Computed values

r²SCAN gives As2 Ga1 Ti5 (I4/mcm) a C11 of 285 GPa, a C12 of 108 GPa, a C13 of 71.3 GPa, a C33 of 234 GPa, a C44 of 51.6 GPa and a C66 of 110 GPa.

PBEsol+SOC predicts that Te5 V1 (Cmcm) has a D(E) averaged from about 0.4 eV below to about 0.4 eV above EF of 0.412 states/eV per atom, a maximum atom-resolved spin moment of 1.218 μB and a max. abs. orbital moment on a single atom of 0.003 μB.

GGA-PBEsol predicts that a (11-20)-oriented surface of Cu1 K1 Te1 (P6_3/mmc) (6.6 Å thick layer) has a surface ionisation energy of 4.26 eV.

r2SCAN+rVV10 shifted to the HSE06 gap predicts that K1 S3 Te1 (P-1) has a long-wavelength limit of the optical refractive index n∞ of 2.52, an ion-clamped dielectric constant of 6.35, a refractive index n (λ = 589 nm) of 2.83, a long-wavelength refractive-index anisotropy of 0.580, a Δn(589 nm) of 0.899 and a direct absorption onset at α = 1 μm⁻¹ of 2.37 eV.

r2SCAN with HSE06's shift gives amorphous 29.9In2O3-40.3SnO2-22.1SiO2-7.8GeO2 (mol%) (remark: a learned potential made the glass) a calculated band gap energy by the Tauc method of 2.63 eV and a n(633 nm) of 1.954.

r2SCAN+rVV10 predicts that PrMg(100)/La4Ti3O12(0001), lattice match 4 has a minimum distance across the interface d_min of 2.39 Å and an interface dipole of 0.625 eV.

r2SCAN with HSE06 band edges gives a Cr dopant on a Zr site in F6 Sr1 Zr1 (Cmme) (growth conditions most conducive to defect formation) a midgap formation energy of 0.80 eV.

r²SCAN predicts that a neutral Al-on-Ga antisite in In2GaAl2N5 (I-4m2) (50-atom cell, from the pure elements) has an E_form of -1.82 eV.

r²SCAN gives In1 O6 Pd1 Te1 (P4_2nm) a slope of ln(magnetic moment) vs. ln(volume) of -0.51 and a bulk modulus (K) of 171 GPa.

HSE predicts that Ca2 Ga1 In1 N2 (P4mm) has a D(E) averaged from about 0.4 eV below to about 0.4 eV above EF of 0.081 states/eV per atom.

r²SCAN gives Au3 Ca1 Pd1 (Cmcm) a density of states at the Fermi level of 0.34 per eV per atom.

r2SCAN+rVV10 gives C16H20NiO10 (P-1) a C24 of 2.2 GPa, a C25 of 0.3 GPa, a C26 of -6.9 GPa, a C34 of 0.7 GPa, a C35 of 30.7 GPa and a C36 of -1.6 GPa.

r2SCAN+U predicts that V2O3F (Imma) has an upper limit of the phonon spectrum of 785 cm-1, an ωLO,max at Γ of 760 cm-1, an average phonon frequency ⟨ω⟩ of 379 cm-1, a Debye temperature from the mean phonon frequency of 728 K, a largest phonon band gap of 0 cm-1 and a vibrational energy at 0 K of 70.5 meV per atom.

r²SCAN predicts that Ga substituting for Co in V6MnCo (P4/mmm) (1 in 4) has a lattice parameter along the a axis of 4.127 Å, a c lattice constant of 5.828 Å, an avg. dopant–NN distance (8 neighbors) of 2.585 Å and a lattice volume change on a per-atom basis of 1.410 %.

r2SCAN+SOC gives TiNi7 (P-6m2) a spin magnetisation of 0.33 T.

HSE predicts that C16H14BrNO4 (P2_1) has a calculated E_gap of 4.80 eV.